SG4 gives AlTiTa [P4/nmm] a cell volume (6 atoms) of 100.7 Å³ and a volume per atom of 16.78 Å³.
DFT (r2SCAN) gives W2ZnBaTe6 [P-1] a unit cell volume of 2549 Å³ and a number of formula units Z of 8.